First-principles data

According to PBEsol, Co2SbAsSe2 in P21 has a cell volume V of 196.3 Å³ and a number of atoms in the cell of 12.

At the SevenNet-0 (machine-learned potential) level, the La-Ag-Zn-Cu compound La₁₀Ag₈ZnCu in I4/mmm, No. 139 shows a unit cell volume (40 atoms) of 1106 Å³ and a volume per atom of 27.66 Å³.

According to r2SCAN, SrCu2GeSe4 in Ama2 has a unit cell volume of 764.8 Å³ and a number of formula units Z of 4.

According to SevenNet-l3i5 (machine-learned potential), Al₂Ga₄P₃As₃ in P3m1, No. 156 has a volume of the conventional unit cell of 266.1 Å³ and a number of formula units Z of 1.

According to r2SCAN+U, lithium molybdenum oxide (Li₄MoO₅) in C2/c, No. 15 has a conventional cell volume (40 atoms) of 404.4 Å³.

At the r2SCAN level, V12WSi3 in Pmmm shows a unit cell volume of 209.8 Å³ and a number of formula units Z of 1.

At the r2SCAN level, GaAl2N3 in Immm shows a conventional cell volume of 103.5 Å³ and a number of atoms in the cell of 12.

At the PBEsol level, Au3In4 in Cmmm shows a unit cell volume of 312.7 Å³, a number of atoms in the cell of 14 and a volume per atom of 22.33 Å³.

According to PBEsol, cesium plutonium chloride (Cs₂PuCl₆) in P-3m1, No. 164 has a volume of the conventional unit cell (Z = 1) of 283.6 Å³.

According to PBEsol, Cd7Si in P4/mmm has a cell volume (Z = 1) of 164.3 Å³ and a volume per atom of 20.54 Å³.

According to r2SCAN, Ti4OsIr6Al4 in P-43m has a unit cell volume of 221.1 Å³ and a number of atoms in the cell of 15.

At the r2SCAN+U level, bismuth zinc nickel oxide (Bi₂ZnNiO₆) in P2₁/c, No. 14 shows a conventional cell volume of 237.8 Å³, a number of atoms in the cell of 20 and a volume per atom of 11.89 Å³.

According to r2SCAN+U+rVV10, MnAl2O4 spinel in Fd-3m has a unit cell volume of 549.9 Å³, a number of formula units Z of 8 and a volume per atom of 9.820 Å³.

According to EAM (force field), the Ta-W-Mo compound TaW₃Mo₄ in Pmmm, No. 47 has a unit cell volume of 128.7 Å³ and a number of atoms in the cell of 8.

According to PET-MAD-S 1.6 (machine-learned potential), lanthanum scandium tin nitride (La₂Sc₂Sn₂N) in I4/mmm, No. 139 has a unit cell volume of 346.7 Å³ and a number of atoms in the cell of 14.

According to r2SCAN-L, gallium palladium telluride (GaPd₆Te) in P4/mmm, No. 123 has a volume of the unit cell (Z = 1) of 128.1 Å³.